Calculated properties

According to HSE06, LiAlF4 [#123] has a theoretical VBM–CBM gap of 7.7 eV. According to r2SCAN, GaAl2 [#187] has a theoretical VBM–CBM gap of 0.0 eV. According to G0W0 with spin-orbit coupling, Mg2TiGeO6 [#146] has a theoretical VBM–CBM gap of 5.9 eV. At the r²SCAN+rVV10 level, CaBrCl [Pca21] shows a theoretical VBM–CBM gap of 5.3 eV. According to HSE06@PBE, BeO [#136] (+2% (001) biaxial strain) has a theoretical VBM–CBM gap of 8.8 eV. As measured, unstrained BeO (P63mc) has a band gap of 10.6 eV. At the r²SCAN+D4 level, LiCl [#186] shows a theoretical VBM–CBM gap of 6.7 eV. In experiments on LiCl (NaCl structure, Fm-3m), the band gap is 9.5 eV (approximate value). According to r²SCAN+rVV10, BaInAlTe4 [#125] has a theoretical VBM–CBM gap of 1.5 eV. At the GW (G₀W₀@PBE) level, antifluorite Li2Se [#225] (pressure: 6 GPa) shows a theoretical VBM–CBM gap of 4.2 eV.